First-principles data

Q: What does r²SCAN give for Ag8Ga2Al in C2/m?
A: The ΔH_f is 0.0 eV atom⁻¹.